When marcasite-type nickel diselenide is calculated with r²SCAN, the density is 6.43 g/cm^3, the decomposition energy (negative if stable) is -32 meV per atom and the atomization energy per atom is 3.56 eV/atom. As measured, it has a density of 6.72 g/cm³ (kullerudite, calculated from cell, X-ray).